{"compound": "Co₂PdSc₃", "space_group": "#123", "method": "PBEsol", "density of states within about 0.4 eV of the Fermi level [states/eV per atom]": 0.564, "spin polarisation near the Fermi level [%]": 9.68, "largest spin moment on one atom [μB]": 0.526}
{"compound": "Au₈CrZr", "space_group": "#83", "system": "lattice parameters set to ZrTiAu₈ values", "method": "r2SCAN", "lowest optical phonon at the zone centre (negative if imaginary) [cm⁻¹]": 52.78}
{"compound": "Mg₇Se₃Te₄", "space_group": "#160", "method": "PET-MAD-S 1.6 (machine-learned potential)", "lowest optical phonon at the zone centre (negative if imaginary) [cm⁻¹]": 21.51}
{"compound": "Cu₂GaInTe₄(110) surface", "space_group": "#82", "method": "r2SCAN", "surface energy [J/m2]": 0.4}
{"compound": "Nb₃O₂₄P₆Sc", "space_group": "#146", "method": "r2SCAN", "electronic permittivity": 3.28, "ionic permittivity": 7.76, "refractive index": 1.81, "birefringence": 0.038, "reflectance below the gap": 0.083, "electronic polarisability [Å³ per formula unit]": 50.5}
{"compound": "amorphous Hf-Nb-Ti-La-O (cation ratio Hf:Nb:Ti:La = 30:27:23:20)", "method": "r²SCAN+rVV10", "remark": "a learned potential made the glass; this method failed its lab check; its conductivities tend to be low", "Allen-Feldman thermal conductivity at 300 K [W/(m K)]": 0.780, "thermal diffusivity at 300 K [mm²/s]": 0.332}
{"compound": "CMgMn₂Ru", "space_group": "#123", "method": "r2SCAN", "field gradient Vzz (C) [×10²¹ V/m²]": -0.59, "field gradient's asymmetry (C)": 0.00}
{"compound": "N₂VW₂Zr", "space_group": "#38", "method": "HSE06", "computed band gap [eV]": 0.0}
{"compound": "Li3SbS4", "space_group": "Pmn21", "method": "the study of doping limits (r²SCAN, against HSE06's band edges)", "n-type doping limit below the conduction-band bottom [eV]": 0.35, "p-type doping limit above the valence-band top [eV]": 1.05}
{"compound": "InN (indium(III) nitride)", "system": "Li incorporated on the In sublattice, 1 of 18 replaced", "method": "r2SCAN", "lattice constant a [Å]": 3.540, "lattice constant c [Å]": 5.708, "mean distance from the doped site to its 4 nearest neighbours [Å]": 2.170, "change in volume per atom [%]": -0.682}
{"compound": "PtSSe/WS₂ vdW heterojunction", "method": "r²SCAN+rVV10 with HSE06 band edges", "electron barrier from the lower sheet into the upper [eV]": -0.0959}
{"compound": "SrCa2MoN4", "space_group": "Pmn21", "system": "at 8 GPa", "method": "PBEsol", "hole mass (harmonic mean over directions) [m_e]": 1.717}
{"compound": "MoO₄VZn", "space_group": "#15", "method": "r²SCAN+U", "elastic constant (C46) [GPa]": -0.2}
{"compound": "6R-tantalum(IV) sulfide", "system": "Te incorporated on the S sublattice (site 1 of 4), 1 of 16 replaced", "method": "HSE12s", "remark": "doubtful: the cells may differ in a second way, such as a distortion that only some of them made, so their differences needn't come from the stated change", "density of states within about 0.4 eV of the Fermi level [states/eV per atom]": 0.406}
{"compound": "Cu2FeBr6", "space_group": "C2/c", "method": "r²SCAN+U+rVV10", "net moment [μB/atom]": 0.4}
{"compound": "BeSe₃Te₂Zn₄", "space_group": "#44", "system": "uniaxially strained by -1.5% along [010]", "method": "r2SCAN", "lowest optical phonon at the zone centre (negative if imaginary) [cm⁻¹]": 47.09, "mean electronic relative permittivity": 6.854, "long-wavelength refractive index (mean over directions)": 2.618}